Task: estimate the MS-B86bl result for TiRhPtAu (space group Pmmm).
Answer: cell volume (4 atoms) 60.09 Å³ and volume per atom 15.02 Å³

Q: What does r²SCAN give for RbAgNi2F6 (space group R32)?
A: The unit-cell volume (hexagonal axes, Z = 3) is 382.8 Å³.

Q: What does HSE06 give for Ni6CuAgSnPb11 (space group Pm)?
A: The volume of the conventional unit cell is 436.9 Å³ and the number of atoms in the cell is 20.

Task: estimate the r²SCAN result for TaMo3 (space group P4/nmm).
Answer: cell volume V 129.3 Å³ and number of atoms in the cell 8